| formula | case | method | remark | metastable E(-8/-7) - E_VBM [eV] |
|---|---|---|---|---|
| ferroelectric orthorhombic HfO2 | Al_Hf-Ti_Hf | r²SCAN | Al_Hf–Ti_Hf(-8) may not be converged; some electrons of Al_Hf–Ti_Hf(-8) may be the host's own | 4.90 |